Calculated properties

DFT (r2SCAN) run on NbCoAl (Pnma) finished: cell volume per atom = 14.1 Å³/atom
HSEsol run on Zr2MoAu (P4/mmm) finished: density of states within about 0.2 eV of the Fermi energy = 0.606 states/eV per atom, ⟨vF⟩ = 4.690 10⁵ m/s
r2SCAN+U run on MnCrTi3(PO4)6 (P1) finished: electron effective mass m* = 14.00 m_e
DFT (r2SCAN) run on K3Pb5ThF17 (P1) finished: K0 = 42 GPa
DFT (r2SCAN) run on Ba3TaS6 (C2/m) finished: calculated Eg = 0.00 eV
DFT (r2SCAN) run on MgPd2Sn (P4/mmm) finished: Mg–Pd nearest-neighbor distance = 2.80 angstrom, Pd–Sn nearest-neighbor distance = 2.80 angstrom
DFT (r2SCAN) run on Lu5Y11O24 (P1) (remark: signs depend on the cell's orientation) finished: Pockels tensor component r11 = -0.04 pm/V, Pockels tensor component r13 = -0.03 pm/V, Pockels tensor component r43 = -0.03 pm/V, Pockels tensor component r42 = -0.03 pm/V, Pockels tensor component r12 = 0.02 pm/V, Pockels tensor component r23 = 0.02 pm/V
DFT (r2SCAN) run on tungstenite (WS2) (P6_3/mmc), defect pair of H at an interstitial site and an O substitutional on S (H_{i}–O_{S}) finished: binding energy of the complex for O_{S}× + H_{i}• → (O_{S}–H_{i})• (positive = bound) = 0.71 eV, binding energy of the complex for O_{S}× + H_{i}× → (O_{S}–H_{i})× (positive = bound) = 0.57 eV
PBE+D3 run on orthorhombic I finished: longitudinal sound velocity = 2.28 km/s, transverse sound velocity vt = 1.37 km/s, TD = 117 K; vs observed: Debye temperature 108 K
DFT-PBEsol run on ordered GaAs0.75Sb0.25 (P-4m2) finished: lowest zone-center optical phonon frequency (negative if imaginary) = 51.73 cm⁻¹, lattice thermal conductivity (κxx + κyy + κzz)/3 at 300 K = 20.62 W m⁻¹ K⁻¹, lattice contribution to the thermal conductivity normal to the c axis at 300 K = 22.14 W m⁻¹ K⁻¹, lattice thermal conductivity κL along c at 300 K = 17.59 W m⁻¹ K⁻¹, mean κ_lat of the monoisotopic crystal at T = 300 K = 20.98 W m⁻¹ K⁻¹
r2SCAN+rVV10 shifted to the HSE06 gap run on Pb2InI5 (I4/mcm) finished: refractive index for 589 nm light polarised normal to the c axis = 3.04, refractive index for 589 nm light polarised parallel to the c-axis = 2.96
DFT (r2SCAN) run on Ti2RhAu (P4/mmm) finished: elastic constant C11 = 264 GPa, elastic constant C12 = 96.9 GPa, elastic constant C13 = 148 GPa, elastic constant C33 = 232 GPa, elastic constant C44 = 68.1 GPa, elastic constant C66 = 44.5 GPa
DFT (r2SCAN) run on ZnGa8Al6 (P-3) finished: Im ε_inter at ħω = 3 eV = 13, Im ε_inter at ħω = 5 eV = 2.5
DFT (r2SCAN) run on HfTiN (Cmmm) finished: electrical resistivity due to phonon scattering at 300 K in the direction of highest conductivity, calculated with r²SCAN = 16.83 μΩ-cm, maximum-to-minimum directional resistivity ratio from the r²SCAN functional = 3.16, r2SCAN electron-phonon resistivity at 77 K in the Ziman approximation = 3.12 μΩ-cm, phonon-limited (1/ρ)(dρ/dT) at T = 300 K from r2SCAN = 0.422 % per K, electron transport lifetime τtr at 300 K (Drude model, r2SCAN) = 10.9 fs, intraband plasma energy at the r2SCAN level = 3.81 eV
r2SCAN+rVV10 run on Y4CICl4 (C2/m) finished: heat of formation = -1.90 eV per atom
DFT (r2SCAN) run on Sr3Rh3Si2 (Pnma) finished: intraband plasma frequency = 2.39 eV, vF,rms = 3.06 ×10⁵ m/s, electrical resistivity times electron MFP = 28.9 ×10⁻¹⁶ Ω m², lowest plasma frequency ωp = 1.45 eV, ωp,max = 3.48 eV, ρλ product along the best axis = 14.7 ×10⁻¹⁶ Ω m²
DFT (r2SCAN) run on CaNi2Al3 (P6/mmm) finished: product of resistivity and electron mean free path along the least favourable axis = 12.2 ×10⁻¹⁶ Ω m²
r2SCAN shifted to the HSE06 gap run on K2Np(BO3)2 (R-3m) finished: refractive index for 589 nm light polarised normal to the c axis = 1.75, refractive index for 589 nm light polarised parallel to the c-axis = 1.66
vdW-DF-cx run on WOBr2I2 (C2/m) finished: lowest zone-center optical phonon frequency (negative if imaginary) = 58.77 cm⁻¹
hybrid DFT (HSE06) run on NiPdGe2 (P2_1/m) finished: heat of formation = -0.36 eV per atom
DFT (r2SCAN) run on wurtzite BeSe (P63mc) finished: calculated density = 4.24 g cm⁻³, energy relative to competing phases = 7 meV atom⁻¹, E_coh = 4.09 eV per atom; vs observed: BeSe (F-43m): cohesive energy 725 kJ/mol (heats of formation); BeSe (sphalerite, F-43m): density 4.315 g/cm³
DFT (r2SCAN) run on Hf3Mo2Si3 (P63/mcm), (10-12) surface finished: vacuum work function = 4.14 eV
DFT (r2SCAN) run on CaGeSeO6 (P312), at 300 K finished: median mean free path of heat-carrying phonons = 39 nm, median vg (heat carriers) = 3.8 km/s, median heat-carrier lifetime = 10 ps
hybrid DFT (HSE06) run on Sr2Bi2O2S3 (C2/m), H at an interstitial site (H_{i}) finished: ε(+/-) − Ev = 1.82 eV, Ec − ε(+/-) = 0.26 eV